crystal & symmetry & method & result \\
\hline
L12 PdAu$_{3}$ & Pm$\bar{3}$m & DFT-r2SCAN & unscreened Drude ħω_p 7.27 eV; lowest plasmon excitation energy 21.41 eV; localized surface plasmon resonance quality factor −ε$_{1}$/ε$_{2}$ at 633 nm 0.46; total solar absorptance of an opaque surface 34 %; T$_{lum}$ (film thickness 10 nm) 33 %; mean imaginary part of the interband dielectric function from 800 to 2500 nm 10 \\
CaRu$_{2}$B$_{2}$ & I4/mmm & DFT-r2SCAN & unscreened Drude ħω_p 2.67 eV; lowest unscreened intraband plasma energy over electric-field directions 1.40 eV; lowest plasmon excitation energy 14.56 eV; total solar absorptance of an opaque surface 61 %; T$_{lum}$ (film thickness 10 nm) 41 %; hyperbolic spectral bandwidth Δ(ħω) 0.00 eV \\
Ni$_{2}$HfAl & P6$_{3}$/mmc & DFT-r2SCAN & unscreened Drude ħω_p 4.50 eV; lowest unscreened intraband plasma energy over electric-field directions 3.69 eV; lowest plasmon excitation energy 16.33 eV; total solar absorptance of an opaque surface 48 %; T$_{lum}$ (film thickness 10 nm) 33 %; hyperbolic spectral bandwidth Δ(ħω) 0.00 eV \\
La8AuZn2 & C2/m & DFT-r2SCAN & unscreened Drude ħω_p 2.34 eV; lowest unscreened intraband plasma energy over electric-field directions 2.05 eV; lowest plasmon excitation energy 10.59 eV; localized surface plasmon resonance quality factor −ε$_{1}$/ε$_{2}$ at 633 nm 0.53; total solar absorptance of an opaque surface 32 %; T$_{lum}$ (film thickness 10 nm) 21 % \\